{"formula": "BaCu6O4", "sg": "I4122, tetragonal", "case": "temperature: 300", "xc": "r2SCAN+U", "lattice thermal conductivity along the most conductive direction at 300 K (BTE, r2SCAN+U) [W/m·K]": 1.48, "directionally averaged isotopically pure lattice thermal conductivity κ_lat at 300 K from the Boltzmann transport equation with r²SCAN+U [W/m·K]": 1.13, "four-phonon contribution to the total scattering rate of heat-carrying phonons at 300 K (BTE, r2SCAN+U) [%]": 18.4, "Λ_50 (r2SCAN+U phonon BTE, 300 K) [nm]": 10.8, "κ_ph,a (300 K, r2SCAN+U BTE) [W/m·K]": 0.95, "b-axis lattice thermal conductivity κ_l at T = 300 K from Boltzmann transport theory at the r²SCAN+U level [W/m·K]": 0.95}
{"formula": "NaCuO2", "sg": "Cmcm", "case": "temperature: 300", "xc": "r2SCAN+U", "lattice thermal conductivity along the most conductive direction at 300 K (BTE, r2SCAN+U) [W/m·K]": 33.82, "directionally averaged isotopically pure lattice thermal conductivity κ_lat at 300 K from the Boltzmann transport equation with r²SCAN+U [W/m·K]": 15.14, "four-phonon contribution to the total scattering rate of heat-carrying phonons at 300 K (BTE, r2SCAN+U) [%]": 13.0, "Λ_50 (r2SCAN+U phonon BTE, 300 K) [nm]": 17.5, "κ_ph,a (300 K, r2SCAN+U BTE) [W/m·K]": 33.82, "b-axis lattice thermal conductivity κ_l at T = 300 K from Boltzmann transport theory at the r²SCAN+U level [W/m·K]": 4.88}
{"formula": "magnesium cobaltite (MgCo2O4)", "sg": "Fd-3m, cubic", "case": "temperature: 300", "xc": "r2SCAN+U", "lattice thermal conductivity along the most conductive direction at 300 K (BTE, r2SCAN+U) [W/m·K]": 68.60, "directionally averaged isotopically pure lattice thermal conductivity κ_lat at 300 K from the Boltzmann transport equation with r²SCAN+U [W/m·K]": 69.48, "four-phonon contribution to the total scattering rate of heat-carrying phonons at 300 K (BTE, r2SCAN+U) [%]": 2.1, "Λ_50 (r2SCAN+U phonon BTE, 300 K) [nm]": 216.2, "κ_ph,a (300 K, r2SCAN+U BTE) [W/m·K]": 68.60, "b-axis lattice thermal conductivity κ_l at T = 300 K from Boltzmann transport theory at the r²SCAN+U level [W/m·K]": 68.60}
{"formula": "double perovskite Ba2NiMoO6", "sg": "Fm-3m, cubic", "case": "temperature: 300", "xc": "r2SCAN+U", "remark": "without scattering by spins", "lattice thermal conductivity along the most conductive direction at 300 K (BTE, r2SCAN+U) [W/m·K]": 6.57, "directionally averaged isotopically pure lattice thermal conductivity κ_lat at 300 K from the Boltzmann transport equation with r²SCAN+U [W/m·K]": 6.67, "κ_ph,a (300 K, r2SCAN+U BTE) [W/m·K]": 6.57, "b-axis lattice thermal conductivity κ_l at T = 300 K from Boltzmann transport theory at the r²SCAN+U level [W/m·K]": 6.57, "κ_ph ∥ c (300 K, BTE, r2SCAN with Hubbard U) [W/m·K]": 6.57}